DFT results

Task: estimate the r2SCAN result for HfSiO4 (space group I41/amd) (at 300 K).
Answer: wavenumber below which vibrational modes carry 50% of the heat current 83 cm-1 and wavenumber below which vibrational modes carry 90% of the heat current 229 cm-1